Simulation summary

Within PBEsol+DMFT, TaVPt₄Ni₂ (C222, No. 21) is found to have a γel of 17.440 mJ/(mol K²).